1. Sc5Au4Ga (P4/mmm): DFT (r2SCAN) shear modulus G 39.6 GPa, Young modulus 106 GPa, negative ratio of transverse to axial strain 0.34, ρ 9.33 g/cm3, inverse volume compressibility 109 GPa, Ranganathan–Ostoja-Starzewski anisotropy index 1.0
2. C14H14BrFO (P1): r2SCAN+rVV10 shear modulus G 6.2 GPa, Young modulus 16.2 GPa, negative ratio of transverse to axial strain 0.30, ρ 1.69 g/cm3, inverse volume compressibility 12.6 GPa, Ranganathan–Ostoja-Starzewski anisotropy index 2.2
3. PrAs2 (P21/c): DFT (r2SCAN) shear modulus G 44.5 GPa, Young modulus 110 GPa, negative ratio of transverse to axial strain 0.24, ρ 6.53 g/cm3, inverse volume compressibility 69.8 GPa, Ranganathan–Ostoja-Starzewski anisotropy index 0.13
4. hexagonal DyMnO3 (P6_3cm): r2SCAN+U shear modulus G 77.7 GPa, Young modulus 202 GPa, negative ratio of transverse to axial strain 0.30, ρ 7.10 g/cm3, inverse volume compressibility 166 GPa, Ranganathan–Ostoja-Starzewski anisotropy index 0.39 [experimental value: DyMnO3 (orthorhombic, Pnma): bulk modulus 192 GPa (synchrotron XRD)]